First-principles data

| Formula | Symmetry | System | Method | Result |
|---|---|---|---|---|
| rhombohedral Sr2Pr2As3Br | #166 | temperature: 300 | Boltzmann equation in r2SCAN+rVV10 | average lattice thermal conductivity at 300 K from the Boltzmann transport equation with r2SCAN 3.37 W m⁻¹ K⁻¹; smallest principal value of the lattice thermal conductivity tensor at 300 K from r²SCAN with van der Waals interactions 1.61 W m⁻¹ K⁻¹; κL,max/κL,min (r2SCAN+vdW, 300 K) 2.6; mean phonon Γ/ω (r2SCAN+vdW, 300 K) 1.0 %; proportion of κL due to wave-like phonon tunnelling at 300 K (Boltzmann equation, r2SCAN) 3.35 % |
| Ba2SrC4N2 | P21/c | temperature: 300 | Boltzmann equation in r2SCAN | average lattice thermal conductivity at 300 K from the Boltzmann transport equation with r2SCAN 1.29 W m⁻¹ K⁻¹; lowest directional κL at 300 K (r2SCAN, phonon BTE) 1.21 W m⁻¹ K⁻¹; κL,max/κL,min at 300 K (r2SCAN, BTE) 1.14; mean phonon Γ/ω at 300 K (r2SCAN BTE) 5.38 %; proportion of κL due to wave-like phonon tunnelling at 300 K (Boltzmann equation, r2SCAN) 19.67 % |
| rhombohedral ZnAl4P4S | #160 | temperature: 300, grain: 20 | Boltzmann equation in r2SCAN | average lattice thermal conductivity at 300 K from the Boltzmann transport equation with r2SCAN 23.85 W m⁻¹ K⁻¹; lowest directional κL at 300 K (r2SCAN, phonon BTE) 13.14 W m⁻¹ K⁻¹; κL,max/κL,min at 300 K (r2SCAN, BTE) 2.22; mean phonon Γ/ω at 300 K (r2SCAN BTE) 0.60 %; proportion of κL due to wave-like phonon tunnelling at 300 K (Boltzmann equation, r2SCAN) 0.67 %; direction-averaged κL (r2SCAN, 300 K, 20 nm grains) 6.1 W m⁻¹ K⁻¹ |
| Ir2HgZnIn4 | P42/m | temperature: 300 | Boltzmann equation in r2SCAN | average lattice thermal conductivity at 300 K from the Boltzmann transport equation with r2SCAN 2.08 W m⁻¹ K⁻¹; lowest directional κL at 300 K (r2SCAN, phonon BTE) 1.92 W m⁻¹ K⁻¹; κL,max/κL,min at 300 K (r2SCAN, BTE) 1.12; mean phonon Γ/ω at 300 K (r2SCAN BTE) 1.65 %; proportion of κL due to wave-like phonon tunnelling at 300 K (Boltzmann equation, r2SCAN) 8.40 % |
| monoclinic Cu2MgGeO4 | #12 | temperature: 300 | Boltzmann equation in r2SCAN | average lattice thermal conductivity at 300 K from the Boltzmann transport equation with r2SCAN 24.82 W m⁻¹ K⁻¹; minimum over directions of the r2SCAN lattice thermal conductivity (LTC) at 300 K 15.73 W m⁻¹ K⁻¹; r2SCAN anisotropy ratio (max/min) of the lattice thermal conductivity κL at 300 K 2.4; r2SCAN average phonon linewidth-to-frequency ratio at 300 K 1.3 %; proportion of κL due to wave-like phonon tunnelling at 300 K (Boltzmann equation, r2SCAN) 1.09 % |
| triclinic ordered ReSe0.5S1.5 | #2 | temperature: 300 | Boltzmann equation in r2SCAN+rVV10 | average lattice thermal conductivity at 300 K from the Boltzmann transport equation with r2SCAN 35.58 W m⁻¹ K⁻¹; mean phonon Γ/ω (r2SCAN+vdW, 300 K) 0.3 %; proportion of κL due to wave-like phonon tunnelling at 300 K (Boltzmann equation, r2SCAN) 0.40 % |
| PdAu2Si2Se6 | Pbam | temperature: 300 | Boltzmann equation in r2SCAN+rVV10 | average lattice thermal conductivity at 300 K from the Boltzmann transport equation with r2SCAN 2.06 W m⁻¹ K⁻¹; lowest directional κL at 300 K (r2SCAN, phonon BTE) 0.81 W m⁻¹ K⁻¹; κL,max/κL,min at 300 K (r2SCAN, BTE) 4.36; mean phonon Γ/ω at 300 K (r2SCAN BTE) 2.12 %; proportion of κL due to wave-like phonon tunnelling at 300 K (Boltzmann equation, r2SCAN) 4.04 % |